DFT-r2SCAN gives BaSO3 (space group Pm) a static dielectric constant of 8.5.
HSE06 with spin–orbit coupling gives electron carriers in wurtzite-derived MgGeN₂ a peak τ-scaled power factor σS²/τ at room temperature of 2.1 ×10¹⁰ W/(m K² s), a peak τ-scaled power factor σS²/τ at 600 K of 5.8 ×10¹⁰ W/(m K² s) and a peak τ-scaled power factor σS²/τ at 900 K of 10 ×10¹⁰ W/(m K² s).
DFT-r2SCAN predicts that non-crystalline Co₄₉Hf₁₆Ni₂₇Ta₈ (remark: a learned potential made the glass) has an isochoric specific heat capacity from harmonic phonons at 100 K of 0.174 J/(g K), an isochoric specific heat capacity from harmonic phonons at 150 K of 0.222 J/(g K), an isochoric specific heat capacity from harmonic phonons at 200 K of 0.246 J/(g K), an isochoric specific heat capacity from harmonic phonons at 250 K of 0.258 J/(g K), an isochoric specific heat capacity from harmonic phonons at room temperature of 0.265 J/(g K) and an isochoric specific heat capacity from harmonic phonons at 400 K of 0.273 J/(g K).
r2SCAN+rVV10 shifted to the HSE06 gap gives Rb₂Li₂CaBr₆ (space group C2/m) a threshold energy for direct absorption of 1 per micrometer of 5.69 eV, a calculated onset–gap separation (E_onset − E_gap) of 0.25 eV, a threshold energy for direct absorption of 10 per micrometer of 6.44 eV, an optical absorption coefficient for vertical transitions at a wavelength of 589 nm of 0.00 per μm and an ideal PCE at 0.5 μm absorber thickness (direct transitions only) of 0.0 %.
r2SCAN+rVV10 shifted to the HSE06 gap gives CsRbOs2O8 (space group C2/m) a static refractive index n(0) of 1.77, a high-frequency relative permittivity of 3.12, a RI at 589 nm of 1.63, a long-wavelength birefringence of 0.052, a 589 nm birefringence of 0.134 and a threshold energy for direct absorption of 1 per micrometer of 1.51 eV.
DFT-r2SCAN gives NaSi₂N₃ (space group P6₁) a ΔEf of -1.09 eV per atom.
DFT-r2SCAN gives ScWRh₆ (space group P4/mmm) a ħω_p of 5.37 eV, an rms electron group velocity at EF of 5.29 ×10⁵ m/s, a ρλ of 9.70 ×10⁻¹⁶ Ω m², a smallest principal plasma frequency of 5.11 eV, an ωp,max of 5.50 eV and a ρ0λ along the best axis of 9.37 ×10⁻¹⁶ Ω m².
PET-OMat-S (machine-learned potential) predicts that the (110) surface of Pd2Au3CuSn6 (space group C2/m) (8.2 Å film) has a surface energy γ of 0.66 J m⁻².
DFT-r2SCAN predicts that Y2Pt12Si7 (space group P-3) has an elastic modulus c11 of 299 GPa, an elastic modulus c12 of 171 GPa, an elastic modulus c13 of 153 GPa, an elastic modulus c33 of 245 GPa, an elastic modulus c44 of 61.5 GPa and an elastic modulus c14 of -11.2 GPa.
DFT-r2SCAN predicts that Sc₄Co₅Al (space group P4/mmm) has a bulk modulus B of 108 GPa.
DFT (LDA) predicts that the (112̄0) Al₂PSb surface (space group R3m) (10.3 Å slab) (remark: doubtful: it includes the strain energy of another functional's geometry) has a surface energy γ of 0.69 J m⁻².
DFT-r2SCAN gives Y₂Pd₃GaGe₄ (space group P4̄m2) an occupation n_4d per Y atom of 2.0, an occupied Y 4d band center relative to the Fermi level of -2.75 eV, an occupation n_4d per Pd atom of 9.2, an occupied Pd 4d band center relative to the Fermi level of -3.90 eV, an occupation n_4s per Ga atom of 1.0 and an occupied Ga 4s band center relative to the Fermi level of -7.69 eV.